{"formula": "LaCu₂Sb₂", "sg": "Cmcm", "xc": "r2SCAN meta-GGA", "cell volume per atom [Å3/atom]": 22.4}
{"formula": "CaPt₃P", "sg": "P4mm", "xc": "r2SCAN meta-GGA", "cell volume per atom [Å3/atom]": 17.5}